EAM (force field) predicts that Zr2AgAl in P4/mmm has a frequency of the lowest Γ-point optical mode (negative values denote imaginary frequencies) of 80.40 cm⁻¹.

PET-MAD-S 1.6 (machine-learned potential) gives InLuKCsCl6 in R3, no. 146 a frequency of the lowest Γ-point optical mode (negative values denote imaginary frequencies) of 34.56 cm⁻¹.